{"compound": "CaRuAs₂", "space_group": "#129", "method": "r2SCAN", "volume-normalized absorption cross section of a small nanosphere in water (400–700 nm) [μm²/μm³]": 19, "volume-normalized absorption cross section of a small nanosphere in water (700–1350 nm) [μm²/μm³]": 4.9}
{"compound": "Ba₂PbO₄(001) with a Pt₂Si(100) overlayer", "method": "r²SCAN+rVV10 with HSE06 band edges", "remark": "this method failed a lab check: a barrier's change between two metals on one substrate", "Schottky barrier height for electrons [eV]": 0.0234, "Schottky barrier height for holes [eV]": 2.39}
{"compound": "Rb₂CrO₄(001) surface", "space_group": "#62", "system": "Rb termination above 2 O, from the bulk band edges", "method": "HSE06", "E_vac − E_CBM [eV]": 1.77}
{"compound": "K₅AgO₂Se", "space_group": "#123", "method": "r2SCAN", "V/N [Å³/atom]": 28.3}
{"compound": "LaMg₂Ni₂", "space_group": "#12", "method": "r2SCAN", "product of resistivity and electron mean free path along the least favourable axis [×10⁻¹⁶ Ω m²]": 18.6}
{"compound": "K₀.₅Ag₀.₅Ta₀.₂₅Nb₀.₇₅O₃/KTaₓNb₁₋ₓO₃ (x = 0.75) heterojunction, coherently strained to (001)-oriented NaTaO₃", "method": "a dielectric-dependent hybrid + SOC", "valence band step from KTa₀.₇₅Nb₀.₂₅O₃ to K₀.₅Ag₀.₅Ta₀.₂₅Nb₀.₇₅O₃ [eV]": 0.711, "calculated band gap Eg of K₀.₅Ag₀.₅Ta₀.₂₅Nb₀.₇₅O₃ [eV]": 2.638, "calculated band gap Eg of KTa₀.₇₅Nb₀.₂₅O₃ [eV]": 3.581}
{"compound": "Sb₂TeS₂", "space_group": "#160", "method": "r²SCAN+rVV10", "NN Sb–S separation [Å]": 2.70, "NN Sb–Te separation [Å]": 2.94}
{"compound": "Si(111) contacted by LuSi, with interfacial Ca", "method": "r²SCAN with HSE06 band edges", "remark": "this method failed its lab check", "Schottky barrier height for electrons [eV]": 0.47, "Schottky barrier height for holes [eV]": 0.65}